Compound  Symmetry  Theory  Remark  Maximum local magnetic moment [μ_B]  Magnetization [T]  Spin polarization ratio at the Fermi energy (absolute value) [%]  Energy of the lowest non-ferromagnetic order relative to the ferromagnetic state [meV per magnetic atom]
Ti2NbSn  Fm-3m  DFT (r2SCAN)  the magnetic order is undecided  0.43  0.00  0.0  -1